DFT results

According to r2SCAN+rVV10 with HSE06 band edges, rhombohedral KYS2(10-14) on a cubic BaSnO3(110) substrate, coincidence cell 2 has a valence offset (film less substrate) of 2.17 eV and a conduction offset (film less substrate) of 2.84 eV.
At the r2SCAN+rVV10 level, cubic CuBr(110) on a cubic Si(110) substrate (remark: not checked against measurements) shows a valence offset (film less substrate) of -0.03 eV and a conduction offset (film less substrate) of 0.09 eV.
At the r2SCAN+rVV10 with HSE06 band edges level, tetragonal SmSF(001) on a cubic Si(111) substrate, coincidence cell 3 (remark: 4f levels left out) shows a valence offset (film less substrate) of -2.11 eV and a conduction offset (film less substrate) of -1.19 eV.
At the r2SCAN+rVV10 with HSE06 band edges level, TiO2(110) [P4_2/mnm] on a cubic BP(110) substrate shows a valence offset (film less substrate) of -1.93 eV and a conduction offset (film less substrate) of -0.51 eV.